DFT results

AuCsSe [Cmcm, orthorhombic]
functional: r²SCAN
net moment: 0.00 μB/formula unit

La₂Sb₄Zn [P4̄m2, tetragonal]
functional: PBEsol
net moment: 0.00 μB/formula unit